DFT results

When Cd3Lu2Y (P-3m1) is calculated with PET-OMat-S (machine-learned potential), the unit cell volume is 151.8 Å³ and the number of atoms in the cell is 6. We ran hybrid DFT (HSE06) on As3CuGe2 (Imm2) and found that its unit cell volume is 265.4 Å³, its number of formula units Z is 2 and its volume per atom is 22.12 Å³. We ran SevenNet-l3i5 (machine-learned potential) on CdH3Zr (Cmcm) and found that its unit cell volume is 235.9 Å³, its number of atoms in the cell is 20 and its volume per atom is 11.79 Å³. We ran DFT (LDA) on Al2N4SnZn (I-42m) and found that its unit cell volume (16 atoms) is 183.9 Å³. When As3Sc6Se2Te (C2/m) is calculated with DFT (r2SCAN), the unit cell volume (24 atoms) is 512.2 Å³. When LaN2OTa (Pmc2_1) is calculated with DFT (r2SCAN), the unit cell volume (10 atoms) is 133.4 Å³. We ran DFT (r2SCAN) on Cs3Hg7Pd2 (I4/mmm) and found that its unit cell volume (24 atoms) is 862.1 Å³. We ran revPBE0 on YN (P63/mmc) and found that its unit cell volume is 68.60 Å³ and its number of formula units Z is 2. When HfOSe (P4/nmm) is calculated with MACE-MPA-0 (machine-learned potential), the unit cell volume is 87.58 Å³, the number of atoms in the cell is 6 and the volume per atom is 14.60 Å³. When Mn6Te5S (R3) is calculated with DFT (r2SCAN), the unit cell volume (hexagonal axes, 36 atoms) is 835.9 Å³. When Ge2O6Ti (C2) is calculated with PET-OMAD-S+D3(BJ) (machine-learned potential), the unit cell volume (18 atoms) is 258.1 Å³. When Al4CoFe4Si (Pm) is calculated with DFT (r2SCAN), the unit cell volume is 117.6 Å³, the number of formula units Z is 1 and the volume per atom is 11.76 Å³. We ran DFT (r2SCAN) on beta-Cr2N and found that its unit cell volume is 85.21 Å³ and its number of formula units Z is 3. We ran r2SCAN+rVV10 on SbSe4Y (P2_1/m) and found that its unit cell volume is 334.0 Å³, its number of formula units Z is 2 and its volume per atom is 27.83 Å³. When MoV2Zn (Immm) is calculated with BEEF-vdW, the unit cell volume (Z = 2) is 114.0 Å³. When ordered In0.5Al0.5Sb (P-4m2) is calculated with DFT (r2SCAN), the unit cell volume is 257.6 Å³, the number of atoms in the cell is 8 and the volume per atom is 32.20 Å³. When NbRhGe (F-43m) is calculated with DFT (r2SCAN), the unit cell volume (Z = 4) is 209.6 Å³. We ran DFT (r2SCAN) on ordered Sr0.5Ca0.5SnSeS (I4/mmm) and found that its unit cell volume is 424.0 Å³ and its number of atoms in the cell is 16. When Ni(BrO3)2 (P21/c) is calculated with r2SCAN+U, the unit cell volume is 250.9 Å³ and the number of atoms in the cell is 18. We ran DFT-PBEsol on AsHg3P (P-6m2) and found that its unit cell volume (Z = 1) is 128.0 Å³ and its volume per atom is 25.61 Å³. When CuGe2MnSr (I-4m2) is calculated with DFT-PBEsol, the unit cell volume is 185.0 Å³ and the number of formula units Z is 2. We ran MACE-MPA-0+D3(BJ) (machine-learned potential) on GaIn2Sb4Sc (P3m1) and found that its unit cell volume (Z = 1) is 265.5 Å³. When ordered Cs1.5KLi0.5Bi (R-3m) is calculated with mBEEF, the unit cell volume (hexagonal axes, 24 atoms) is 1087 Å³. We ran PET-MAD-S 1.6 (machine-learned potential) on Ag2S2SeSn (Cmc2_1) and found that its unit cell volume is 614.6 Å³ and its number of formula units Z is 4. We ran SevenNet-l3i5 (machine-learned potential) on BaMn2Bi2 (P21/m) (remark: not the ground state; doubtful: it relaxed to a cell whose proportions differ from the given one's by over 8%) and found that its unit cell volume is 294.4 Å³ and its number of formula units Z is 2. We ran DFT-PBEsol on Na2CdZn3AlGaS8 (P1) and found that its unit cell volume (16 atoms) is 347.2 Å³ and its volume per atom is 21.70 Å³. We ran DFT (r2SCAN) on BeZn3S4 (Fmm2) and found that its unit cell volume is 580.7 Å³, its number of formula units Z is 4 and its volume per atom is 18.15 Å³. When Ca3CoO4 (Pmmm) is calculated with DFT (r2SCAN), the unit cell volume is 101.2 Å³, the number of atoms in the cell is 8 and the volume per atom is 12.65 Å³. We ran DFT (LDA) on Ga2SeTe (R3m) and found that its unit cell volume (hexagonal axes) is 317.9 Å³ and its number of formula units Z is 3. When FeN (I4/mmm) is calculated with DFT (r2SCAN), the unit cell volume is 35.66 Å³, the number of formula units Z is 2 and the volume per atom is 8.915 Å³. We ran rVV10 on C10H4F2O2Te (Pnma) and found that its unit cell volume is 914.8 Å³ and its number of formula units Z is 4. When beta-CCuNS (R3m) is calculated with DFT (r2SCAN), the unit cell volume (hexagonal axes) is 203.5 Å³ and the number of atoms in the cell is 12.